orthorhombic Sn4C3Ge (Amm2, no. 38)
functional: MACE-MPA-0 (machine-learned potential)
unit cell volume (Z = 2): 305.8 Å³
volume per atom: 19.11 Å³

tetragonal CeTi2Ga2Sb (P4mm, no. 99)
functional: MACE-MPA-0 (machine-learned potential)
unit cell volume (6 atoms): 128.3 Å³